Within HSE06, the gallium aluminum arsenide GaAlAs2 (space group R-3m) is found to have a frequency of the lowest Γ-point optical mode (negative values denote imaginary frequencies) of 66.36 cm^-1.
Within PBEsol, the neptunium iridium silicide NpIr2Si2 (space group P4/nmm) (+2.25% [001] uniaxial strain, lateral dimensions fixed) (remark: not the ground state) is found to have a frequency of the lowest Γ-point optical mode (negative values denote imaginary frequencies) of 57.09 cm^-1.
Within HSE06, intermetallic Li2Mg (space group Cmcm) is found to have a frequency of the lowest Γ-point optical mode (negative values denote imaginary frequencies) of 69.62 cm^-1.
Within PBEsol, BaFeRhP2 (space group I-4m2) (+1% uniaxial strain along [001], other dimensions held) is found to have a frequency of the lowest Γ-point optical mode (negative values denote imaginary frequencies) of 86.70 cm^-1.
Within HSE06, CrB-type YGe is found to have a frequency of the lowest Γ-point optical mode (negative values denote imaginary frequencies) of 110.7 cm^-1.
Within SevenNet-l3i5 (machine-learned potential), WTiSi3C5 (space group P3m1) (-2.4% [11-20] uniaxial strain) is found to have a frequency of the lowest Γ-point optical mode (negative values denote imaginary frequencies) of 51.98 cm^-1.
gamma-FeSi2 ((001) in-plane biaxial strain of +1.2%) was studied in HSE06, where its frequency of the lowest Γ-point optical mode (negative values denote imaginary frequencies) equals 268.1 cm^-1.
Within MACE-MPA-0 (machine-learned potential), the tungsten manganese aluminum boride WMn2AlB4 (space group Pmmm) is found to have a frequency of the lowest Γ-point optical mode (negative values denote imaginary frequencies) of 137.3 cm^-1.
the lithium scandium niobium oxide LiSc2NbO6 (space group R3) ((0001) in-plane biaxial strain of +4.5%) was studied in PBEsol0+SOC, where its frequency of the lowest Γ-point optical mode (negative values denote imaginary frequencies) equals 149.5 cm^-1.
Within r²SCAN, the calcium tin arsenide CaSn2As (space group P4/mmm) (fixed CaSn2Sb cell) is found to have a frequency of the lowest Γ-point optical mode (negative values denote imaginary frequencies) of -49.47 cm^-1.
intermetallic Ba2Ag3Ga (space group Pmm2) was studied in PET-OMat-S (machine-learned potential), where its frequency of the lowest Γ-point optical mode (negative values denote imaginary frequencies) equals 56.10 cm^-1.
the iridium germanide IrGe2 (space group Pnnm) was studied in PET-OMat-S (machine-learned potential), where its frequency of the lowest Γ-point optical mode (negative values denote imaginary frequencies) equals 60.73 cm^-1.
the titanium tin platinum sulfide TiSnPtS6 (space group R3) ((0001) in-plane biaxial strain of -2.4%) was studied in rVV10, where its frequency of the lowest Γ-point optical mode (negative values denote imaginary frequencies) equals -62.78 cm^-1.
Within HSEsol, the calcium copper oxide Ca2CuO3 (space group Immm) is found to have a frequency of the lowest Γ-point optical mode (negative values denote imaginary frequencies) of 166.3 cm^-1.
intermetallic TiTa2Al4 (space group I4/mmm) was studied in PBEsol, where its frequency of the lowest Γ-point optical mode (negative values denote imaginary frequencies) equals 115.6 cm^-1.
the lithium gallium rhodium oxide Li2GaRhO4 (space group P2/m) (fixed Li2InRhO4 cell) was studied in PBEsol (remark: doubtful: two programs disagree under PBEsol), where its frequency of the lowest Γ-point optical mode (negative values denote imaginary frequencies) equals -29.32 cm^-1.